Computed values

compound, symmetry, functional, result
C₇H₁₃N₃O₅, P2₁, r²SCAN+rVV10, electron effective mass me* along the b direction 6.6 m_e; electron effective mass along the a axis 20 m_e
SrFeSi₂O₆, I4/m, r²SCAN+U, cell volume per atom 13.7 Å³ per atom